Calculated properties

tetragonal TiNi4IrAl2 (I4/mmm, tetragonal) by r²SCAN → volume of the unit cell (Z = 2) 192.6 Å³
PrCd3 (Fm-3m) by GGA-PBEsol → volume of the unit cell (16 atoms) 372.6 Å³, volume per atom 23.29 Å³
SrMgZn2 (Amm2) by WC → unit cell volume (8 atoms) 187.9 Å³
orthorhombic NiCu7 (Cmmm, orthorhombic) by MACE-MPA-0 (machine-learned potential) → unit cell volume 189.8 Å³, number of formula units Z 2
trigonal InSnNb2S4 (P3m1, trigonal) by r²SCAN → cell volume 171.0 Å³, number of atoms in the cell 8
tetragonal In2GeSe (I-42d, tetragonal) by r2SCANh → unit cell volume (Z = 4) 469.6 Å³, volume per atom 29.35 Å³
AgZnPO4 (I-4) by HSE → unit-cell volume 202.3 Å³, number of formula units Z 2
orthorhombic TaTi2Co6 (C222, orthorhombic) by GGA-PBEsol → unit-cell volume 216.4 Å³, number of atoms in the cell 18, volume per atom 12.02 Å³
trigonal WInO4 (P-3m1, trigonal) by PET-OMat-S (machine-learned potential) → cell volume V 232.6 Å³, number of formula units Z 2
bulk Janus 3R-MoSSe by LDA → unit cell volume (hexagonal axes) 161.3 Å³, number of atoms in the cell 9, volume per atom 17.92 Å³
monoclinic Ga2Al2AsP3 (Pm, monoclinic) by GGA-PBEsol → unit cell volume 167.1 Å³, number of formula units Z 1, volume per atom 20.89 Å³
rhombohedral CsYS2 (R-3m, rhombohedral) by MACE-MPA-0 (machine-learned potential) → volume of the conventional unit cell (hexagonal axes) 354.2 Å³, number of formula units Z 3
NiAs-type BaO (P63/mmc) by GGA-PBEsol → unit-cell volume (Z = 2) 79.44 Å³, volume per atom 19.86 Å³
tetragonal HfNb2N (P4/nmm, tetragonal) by MACE-MPA-0 (machine-learned potential) → volume of the conventional unit cell 120.7 Å³, number of formula units Z 2
GeTi3C3Sn (P3m1) by rVV10 → unit cell volume (8 atoms) 129.7 Å³, volume per atom 16.21 Å³
monoclinic Nb2TaPdSi4 (Pm, monoclinic) by PET-OMat-S (machine-learned potential) → unit cell volume 124.6 Å³, number of atoms in the cell 8
B2 TiZn (Pm-3m, cubic) by GGA-PBEsol → unit cell volume (2 atoms) 29.76 Å³
rhombohedral LaMo6Se6S2 (R-3, rhombohedral) by GGA-PBE → unit cell volume (hexagonal axes, Z = 3) 934.6 Å³
HfZr2 (Cm) by r²SCAN → unit cell volume 816.5 Å³, number of atoms in the cell 36
monoclinic LiFe3V2O8 (C2/m, monoclinic) by r2SCAN+U → unit cell volume (28 atoms) 289.5 Å³
trigonal LuAgTe2 (P3m1, trigonal) by r2SCANh → unit-cell volume (Z = 1) 124.1 Å³
monoclinic TiBr3Cl (P2, monoclinic) by vdW-DF-cx → volume of the unit cell (Z = 2) 281.1 Å³
tetragonal IrNi2InB (P4/mmm, tetragonal) by OFR2 → volume of the unit cell 62.82 Å³, number of atoms in the cell 5
ScAuS2 (R3m) by r²SCAN → conventional cell volume (hexagonal axes) 246.8 Å³, number of formula units Z 3